Simulation summary

Compound & Functional & Formation energy from the elements [eV/atom] \\
\hline
LN-type O3SnZn & hybrid DFT (HSE06) & -1.59 \\